First-principles data

Task: estimate the r2SCAN+rVV10 result for Al2Ba3Bi4 in C2/c, #15.
Answer: distance to the convex hull 30 meV per atom, crystal binding energy relative to isolated atoms 3.47 eV atom⁻¹, calculated density 6.36 g/cm³ and formation energy with SOC -0.741 eV atom⁻¹